Ru3Be17 [Im-3] / DFT (r2SCAN) (remark: metallic, and in good metals electrons carry most of the heat) / ratio of bulk to shear moduli (K/G): 1.26 / longitudinal sound velocity vL: 8.80 km/s / transverse sound velocity: 5.47 km/s / average sound speed v_avg: 6.03 km/s / T_Debye: 863 K / κ_min: 2.5 W/(m K)
Sr4S3 [R-3m] / hybrid DFT (HSE06) / theoretical energy band gap: 0.00 eV
Ba2Lu2O5 [Ima2], biaxial ε∥ = +1.5%, (100) plane / DFT (r2SCAN) / theoretical energy band gap: 2.75 eV
CrPdAu6 [P4/mmm] / DFT (r2SCAN) / maximum local spin magnetic moment μ_spin within a sphere: 3.87 μB
Ta3VMo4 [P4/mmm] / DFT (r2SCAN) / hyperbolic bandwidth: 0.00 eV / mean ε2 over 800–2500 nm (interband only, no Drude term): 31
delta-Pd2Al3 (10-10) [P-3m1], 10.9-Å-thick slab / DFT (r2SCAN) / E_vac − EF: 4.61 eV
PbI2 monolayer supported on Au(110) / r²SCAN+rVV10 / work per unit area to rigidly separate the interface: 0.460 J m⁻² / interlayer spacing at the contact: 2.682 Å / work function Φ of the contact: 5.048 eV / sheet-induced vacuum level shift: -0.716 eV
Bi2Sn2Te2Se3 (0001) [P-3m1] / r²SCAN+rVV10 / surface formation energy: 0.15 J m⁻²
Hf2PtCu3 [P4mm] / DFT (r2SCAN) (remark: metallic, and in good metals electrons carry most of the heat) / ratio of bulk to shear moduli (K/G): 2.70 / longitudinal sound velocity vL: 4.27 km/s / transverse sound velocity: 2.13 km/s / average sound speed v_avg: 2.39 km/s / T_Debye: 285 K / κ_min: 0.76 W/(m K)
Ca3FeRhO6 [R-3c] / r²SCAN+U / largest phonon frequency in the Brillouin zone: 666 cm^-1 / highest long-wavelength LO phonon frequency ωLO: 664 cm^-1 / first moment of the normalized phonon density of states: 322 cm^-1 / Debye temperature θD from the average phonon frequency: 618 K / maximum phonon gap: 40 cm^-1 / zero-point energy: 59.9 meV/atom
amorphous Ge43Si17Se40 / r²SCAN+rVV10 (remark: a learned potential made the glass) / Born effective charge averaged over Ge atoms: 0.98 e / Born effective charge averaged over Se atoms: -1.73 e / Born effective charge averaged over Si atoms: 1.66 e
C12H34Cl2N4O2P2Pt [P-1] / r²SCAN+rVV10 / energy above hull (E_hull): 125 meV/atom / E_coh per atom: 4.07 eV per atom / density: 1.88 g/cm³ / formation energy per atom including spin-orbit coupling: -0.341 eV per atom